MgZn2O3 (Immm), valence-band holes
functional: HSE06 with spin–orbit coupling
Seebeck coefficient at 600 K and a carrier concentration of 1e+18 cm⁻³: 794 uV/K
Seebeck coefficient at 600 K and a carrier concentration of 1e+19 cm⁻³: 595 uV/K
Seebeck coefficient at 600 K and a carrier concentration of 1e+20 cm⁻³: 399 uV/K
Seebeck coefficient at 600 K and a carrier concentration of 1e+21 cm⁻³: 216 uV/K

TiMo2Se4S2 (P3m1), n-type conduction
functional: HSE06 with spin–orbit coupling
Seebeck coefficient at 600 K and a carrier concentration of 1e+18 cm⁻³: -1 uV/K
Seebeck coefficient at 600 K and a carrier concentration of 1e+19 cm⁻³: -8 uV/K
Seebeck coefficient at 600 K and a carrier concentration of 1e+20 cm⁻³: -71 uV/K
Seebeck coefficient at 600 K and a carrier concentration of 1e+21 cm⁻³: -115 uV/K

BaMg4Ge3 (P4/mmm), n-type conduction
functional: r2SCAN with spin–orbit coupling
remark: The undoped crystal's own electrons and holes change the coefficient by 10 μV/K or more up to 10²⁰ per cm³ at 300 K, up to 10²⁰ at 600 K and up to 10²⁰ at 900 K, and the second set's often at heavier doping and lower temperature too. Those values, of which some even have their sign reversed, hang on the overlap, and on giving electrons and holes the same relaxation time. r2SCAN can close a real gap. HSE06 gives these bands no gap
Seebeck coefficient at 600 K and a carrier concentration of 1e+18 cm⁻³: 37 uV/K
Seebeck coefficient at 600 K and a carrier concentration of 1e+19 cm⁻³: 35 uV/K
Seebeck coefficient at 600 K and a carrier concentration of 1e+20 cm⁻³: 9 uV/K
Seebeck coefficient at 600 K and a carrier concentration of 1e+21 cm⁻³: -42 uV/K

BaZnSiO4 (P63), n-type conduction
functional: HSE06 with spin–orbit coupling
Seebeck coefficient at 600 K and a carrier concentration of 1e+18 cm⁻³: -485 uV/K
Seebeck coefficient at 600 K and a carrier concentration of 1e+19 cm⁻³: -291 uV/K
Seebeck coefficient at 600 K and a carrier concentration of 1e+20 cm⁻³: -124 uV/K